First-principles data

## Na2Cd3Br8 [C2/m, no. 12], 300 K
r2SCAN+rVV10 results
a-axis lattice thermal conductivity: 0.47 W m-1 K-1
b-axis lattice thermal conductivity: 0.67 W m-1 K-1
lattice thermal conductivity along the c axis: 0.72 W m-1 K-1

## PaScTc2(211) surface [Fm-3m, no. 225]
r2SCAN+rVV10 results
E_surf: 2.09 J/m2

## CaFe2O4-type BaLa2O4, electron transport
HSE06 with spin–orbit coupling results
maximum power factor divided by relaxation time at 300 K: 4.0 ×10¹⁰ W/(m K² s)
maximum power factor divided by relaxation time at 600 K: 11 ×10¹⁰ W/(m K² s)
maximum power factor divided by relaxation time at 900 K: 18 ×10¹⁰ W/(m K² s)

## Ba3Ag4In4 [Immm, no. 71]
r2SCAN results
Ba 5p electron count per atom (filled states): 6.0
band center ε_5p − EF of occupied Ba states: -13.93 eV
Ag 4d electron count per atom (filled states): 9.8
band center ε_4d − EF of occupied Ag states: -4.93 eV
In 5s electron count per atom (filled states): 1.5
band center ε_5s − EF of occupied In states: -5.25 eV

## FrReO4 [I41/a, no. 88]
r2SCAN results
mean Bader basin volume V_Bader of Fr: 41.1 Å³
mean Bader basin volume V_Bader of Re: 12.0 Å³
mean Bader basin volume V_Bader of O: 19.9 Å³

## BiCuSCl2 [Cmcm]
HSE06 with spin–orbit coupling results
thermoelectric power of the undoped crystal at 600 K with density-of-states scattering: -904 μV K⁻¹
thermoelectric power of the undoped crystal at 900 K with density-of-states scattering: -620 μV K⁻¹

## strontium nitride bromide (10-11)/hexagonal molybdenum ditelluride (0001) interface, coincidence cell 2
r2SCAN+rVV10 with HSE06 band edges results
hole barrier from Sr2NBr into MoTe2: 0.351 eV
electron barrier from MoTe2 into Sr2NBr: 2.02 eV

## Fr2ZnS2 [Ibam, no. 72]
r2SCAN+rVV10 results
K/G: 3.12
longitudinal sound velocity vL: 2.48 km/s
S-wave velocity VS: 1.17 km/s
Debye velocity: 1.32 km/s
Debye temperature: 123 K
lower limit of lattice thermal conductivity: 0.26 W m-1 K-1

## greenockite (cadmium monosulfide), uniaxial ε_[1-100] = -2.25%, ε⊥ = 0
HSE06 results
frequency of the lowest Γ-point optical mode (negative values denote imaginary frequencies): 42.91 cm^-1

## LaAu3Si [I4mm, no. 107]
r2SCAN results
Fermi-level DOS projected onto La 5d orbitals (per eV per La atom): 0.95
Fermi-level DOS projected onto La 4f orbitals (per eV per La atom): 0.098
Fermi-level DOS projected onto Au 5d orbitals (per eV per Au atom): 0.11
Fermi-level DOS projected onto Si 3p orbitals (per eV per Si atom): 0.46

## La0.5Y0.5Al0.5Sc0.5O3/strontium germanate heterojunction, strained to SrTiO3 (001)
a dielectric-dependent hybrid with spin–orbit coupling results
hole barrier from La0.5Y0.5Al0.5Sc0.5O3 into SrGeO3: -0.098 eV
computed Eg(La0.5Y0.5Al0.5Sc0.5O3): 6.673 eV
computed Eg(SrGeO3): 2.206 eV

## RbLuSe2(0001)/magnesium boron nitride (10-10) interface
r2SCAN+rVV10 with HSE06 band edges results
hole barrier from RbLuSe2 into Mg3BN3: 2.33 eV
electron barrier from Mg3BN3 into RbLuSe2: 2.41 eV

## W2Co3Rh3 [Pm]
r2SCAN results
density of states at the Fermi energy including spin-orbit interaction: 0.56 per eV per atom
atomization energy per atom with SOC: 5.69 eV per atom

## Ta4Nb4Mo3 [C2/m]
r2SCAN results
reflectance at 450 nm: 55 %
reflectance at 550 nm: 58 %
reflectance at 633 nm: 58 %
reflectance at 650 nm: 58 %

## Na2CaPbO4 [P2/m, no. 10]
r2SCAN shifted to the HSE06 gap results
n(589 nm) at 40° from c: 1.96
nb(589 nm): 2.04
n(589 nm) at 21° from the a axis: 2.12

## ZrTiSi (Zr fraction 0.5) [Pnma, no. 62], substitutionally disordered alloy
r2SCAN results
mixing enthalpy ΔH_mix: 36.7 meV per atom
alloy interaction parameter: 0.294 eV per shared site
ρ: 4.98 g/cm3
(V − V_Vegard)/V_Vegard: 0.8 %

## Tl3AgMn2Cl9 [P-3m1, no. 164]
HSE06 results
computed spin-resolved band gap (one channel): 5.11 eV

## C2H8AsNO6 [P21/c]
r2SCAN+rVV10 results
magnitude of e²qQ/h at the N site: 1.34 MHz
position of the highest-frequency peak in the nitrogen NQR spectrum: 1.08 MHz

## Zn2FeTaO6 [P21/m]
r2SCAN+U results
ΔHf: -2.16 eV per atom

## Zr3Fe2Ir [P4/mmm, no. 123]
PBEsol results
density of states N(E) averaged over approximately EF ± 0.2 eV: 0.626 states/eV per atom
spin polarization near EF: 47.79 %
VRH shear modulus G: 50.05 GPa
polycrystalline Young's modulus (Hill): 137.0 GPa
elastic tensor component C11: 236.5 GPa
elastic tensor component C12: 142.8 GPa

## Na4AgVCl8 [Cmmm, no. 65]
r2SCAN with spin–orbit coupling results
orbital magnetic moment of silver with spins along the a axis: 0.006 Bohr magnetons
orbital magnetic moment of vanadium with spins along the a axis: -0.037 Bohr magnetons
orbital moment of Ag for c-axis magnetisation: 0.005 Bohr magnetons
orbital moment of V for c-axis magnetisation: -0.035 Bohr magnetons

## iridium(110)/InSbS3(001)
r2SCAN+rVV10 results
shortest interatomic distance across the interface: 2.29 Å
interfacial dipole: 0.25 eV

## Ge5Te6 [R-3m, no. 166]
r2SCAN+rVV10 results
V/N: 26.9 Å3/atom

## Nb2WSi2 [P4/mbm]
r2SCAN results
shear modulus of elasticity: 134 GPa
Young's modulus E: 336 GPa

## Ca2Mn3O8 [R-3m, no. 166]
HSE06 results
computed smallest direct gap: 3.56 eV
ρ: 4.13 g/cm3
formation energy with respect to competing phases: 38 meV per atom

## open-framework Si (Si24) [Cmcm]
r2SCAN with spin–orbit coupling results
hole-band spin splitting: 0.00 meV
spin-splitting coefficient αVB: 0.00 eV Å
spin splitting of the conduction band: 0.00 meV
spin-splitting parameter α of the conduction band: 0.00 eV Å

## Y3MnPt12 [P4/mmm, no. 123]
r2SCAN results
density of states at the Fermi energy including spin-orbit interaction: 0.78 per eV per atom
atomization energy per atom with SOC: 5.69 eV per atom

## ordered Sc0.125Al0.875N [Cm, no. 8]
r2SCAN results
mean Sc on-site force constant: 369 N/m
mean Al on-site force constant: 330 N/m
mean N on-site force constant: 324 N/m

## Rb2MgU2Se6 [C2/m, no. 12]
r2SCAN+rVV10 results
size of the spin moment per uranium atom with spin-orbit interaction included: 1.88 Bohr magnetons
total spin magnetic moment with spin-orbit coupling: 3.78 μB per formula unit

## TiMnIr2 [P4/mmm, no. 123]
r2SCAN with spin–orbit coupling results
orbital moment of Mn for c-axis magnetisation: 0.051 Bohr magnetons
μ_orb of Ir (spins ∥ b): -0.012 Bohr magnetons

## Ba4Sr5 [I4/mmm, no. 139]
r2SCAN results
Fermi-level DOS projected onto Ba 5d orbitals (per eV per Ba atom): 1.04
Fermi-level DOS projected onto Sr 4d orbitals (per eV per Sr atom): 0.76

## ZrNiPtAl [F-43m, no. 216]
r2SCAN results
Fermi-level DOS projected onto Zr 4d orbitals (per eV per Zr atom): 0.77
Fermi-level DOS projected onto Ni 3d orbitals (per eV per Ni atom): 0.90
Fermi-level DOS projected onto Pt 5d orbitals (per eV per Pt atom): 0.34
Fermi-level DOS projected onto Al 3p orbitals (per eV per Al atom): 0.38